DFT results

formula; symmetry; method; remark; result
NaCuInS3; Imm2; PBE+D4; doubtful: the cell isn't fully relaxed; "volume of the unit cell 236.3 Å³; number of atoms in the cell 12"
MoWN2; P3m1; r2SCAN; -; "volume of the unit cell 160.2 Å³; number of formula units Z 4"